At the r2SCAN with spin–orbit coupling level, Ba4BiPO (space group I4mm) (remark: The undoped crystal's own electrons and holes change the coefficient by 10 μV/K or more up to 10¹⁸ per cm³ at 600 K and up to 10¹⁹ at 900 K, and the second set's often at heavier doping and lower temperature too. Those values hang on the gap, and on giving electrons and holes the same relaxation time. r2SCAN usually makes a gap too narrow. HSE06 gives these bands a gap of 0.69 eV) shows a undoped conductivity over relaxation time (300 K) of 5.5e-05 ×10¹⁸ per Ω m s, a undoped conductivity over relaxation time (600 K) of 0.020 ×10¹⁸ per Ω m s and a undoped conductivity over relaxation time (900 K) of 0.18 ×10¹⁸ per Ω m s. At the r2SCAN level, ScFeC2 (space group P4/nmm) (remark: doubtful) shows a volume of 10.3 Å³/atom. According to HSE06, ordered Rb0.5Na0.5ZnF3 (space group P4/mmm) has a theoretical band gap of 6.09 eV. According to LDA, ScAg2InO4 (space group P-3m1) (remark: doubtful: it includes the strain energy of another functional's geometry) has an energy of formation of -1.95 eV/atom.